Simulation summary

gold boride (AuB2) in P6/mmm, #191; TM; volume of the conventional unit cell (3 atoms) 31.68 Å³
(C6H16O3N2)Cl2·H2O in P1, #1; r²SCAN+rVV10; volume of the conventional unit cell (Z = 1) 281.6 Å³
tantalum carbide (TaC) in P-62m, #189; SCAN; volume of the conventional unit cell (Z = 3) 71.95 Å³; volume per atom 11.99 Å³
intermetallic HfTiReAu in P4/nmm, #129; DFT-r2SCAN; volume of the conventional unit cell (8 atoms) 137.8 Å³; volume per atom 17.22 Å³
scandium silver oxide (ScAgO3) in Pm-3m, #221; WC; volume of the conventional unit cell (5 atoms) 62.74 Å³; volume per atom 12.55 Å³
PbNdZnTaO6 in F-43m, #216; SevenNet-l3i5 (machine-learned potential); volume of the conventional unit cell (40 atoms) 527.3 Å³
lutetium manganese silicide (LuMn2Si2) in I4/mmm, #139; DFT-r2SCAN (remark: doubtful); volume of the conventional unit cell (10 atoms) 152.1 Å³
intermetallic TaNbNi4Cu2 in Pmm2, #25; PET-OMat-S (machine-learned potential); volume of the conventional unit cell 101.3 Å³; number of formula units Z 1; volume per atom 12.66 Å³
ScSb3S6 in Pbam, #55; r²SCAN+rVV10; volume of the conventional unit cell (40 atoms) 938.8 Å³; volume per atom 23.47 Å³
Zr3S3Se2Te in P3m1; optB86b-vdW; volume of the conventional unit cell 219.9 Å³; number of formula units Z 1
ZrGe2SSe5 in Cm, #8; r²SCAN+D3(BJ); volume of the conventional unit cell 432.3 Å³; number of atoms in the cell 18
Ta2O5 in C2/m; PET-OMAD-S (machine-learned potential) (remark: doubtful: a label or description may not fit the structure that was computed); volume of the conventional unit cell 254.5 Å³; number of formula units Z 2
Li4(BF4)3F in R3, #146; DFT-PBE; volume of the conventional unit cell (hexagonal axes) 760.8 Å³; number of atoms in the cell 60
Nb2O2(Se2O5)(SeO3)2 in Pc, #7; DFT-r2SCAN; volume of the conventional unit cell 552.1 Å³; number of formula units Z 2
BiSI in P3m1, #156; SevenNet-0+D3(BJ) (machine-learned potential); volume of the conventional unit cell (Z = 1) 93.95 Å³; volume per atom 31.32 Å³
yttrium copper oxide (YCu31O48) in R3, #146; r²SCAN+U; volume of the conventional unit cell (hexagonal axes) 2318 Å³; number of atoms in the cell 240